Computed values

Calculations on Sc2SnSe5 [P-6m2] with r²SCAN+rVV10 yield a magnetic moment of 0.00 μB/atom.
With r²SCAN+rVV10, we obtain for GaAl₃Sb₃As [Pmn2₁] a magnetic moment of 0.00 μB/atom.
With DFT-r2SCAN, we obtain for Cu₂ZnGeSeS₃ [Cm] a magnetic moment of 0.00 μB/atom.
With OFR2, we obtain for MoZnGa₂ [I4/mmm] a magnetic moment of 0.00 μB/atom.
Calculations on K₄TeO₅ [I4] with DFT-HSE06 yield a magnetic moment of 0.00 μB/atom.
Calculations on TbSbTe3 [R3m] with r²SCAN+rVV10 (remark: 4f moments left out) yield a magnetic moment of 0.00 μB/atom.
With DFT-r2SCAN, we obtain for CrCoIr₃ [P1̄] a magnetic moment of 0.00 μB/atom.
Calculations on GaRh₂O₆ [P4₂/mnm] with DFT-r2SCAN yield a magnetic moment of 0.00 μB/atom.
Calculations on UON [Pnma] with DFT-r2SCAN yield a magnetic moment of 0.00 μB/atom.
With DFT-r2SCAN, we obtain for Ra₂La₂Cu₂Ti₂O₁₁ [P4/mmm] a magnetic moment of 0.00 μB/atom.
With r²SCAN+rVV10, we obtain for Cs₂BaNp₂S₇ [I4/mmm] a magnetic moment of 0.00 μB/atom.
Calculations on MnPo₂O₆ [P2₁/c] with r²SCAN+U yield a magnetic moment of 0.33 μB/atom.
Calculations on LiV(SO₄)₂ [P1] with r²SCAN+U yield a magnetic moment of 0.17 μB/atom.
With DFT-r2SCAN, we obtain for Ta₄MnFe [P4/nmm] a magnetic moment of 0.00 μB/atom.
Calculations on Ta₃Cr₃N [Fd3̄m] with DFT-r2SCAN yield a magnetic moment of 0.11 μB/atom.
Calculations on Ni10Zn8PbTe2 [I4/mmm] with DFT-r2SCAN yield a magnetic moment of 0.00 μB/atom.
Calculations on Ta2Tc5Ge2 [P3m1] with DFT-r2SCAN yield a magnetic moment of 0.00 μB/atom.
With DFT (LDA), we obtain for NaLiTiCrSe₄ [P2] (superlattice period 2 + 2) a magnetic moment of 0.47 μB/atom.
Calculations on NiZr₆Br₁₅ [Im3̄m] with r²SCAN+rVV10 yield a magnetic moment of 0.05 μB/atom.
With DFT-HSE06, we obtain for MnGeCl4 [C2/m] a magnetic moment of 0.83 μB/atom.
With DFT-HSE06, we obtain for CoNiCu [Imm2] (remark: doubtful: it relaxed to a cell whose proportions differ from the given one's by over 8%) a magnetic moment of 0.96 μB/atom.
Calculations on Sc₃Mn₂RhSi₃ [Amm2] with DFT-r2SCAN yield a magnetic moment of 0.00 μB/atom.
With DFT-r2SCAN, we obtain for calcium scandate (CaSc₂O₄) [Fd3̄m] a magnetic moment of 0.00 μB/atom.
With r²SCAN+U, we obtain for W₃O₆(P₂O₇) [P2₁/m] a magnetic moment of 0.05 μB/atom.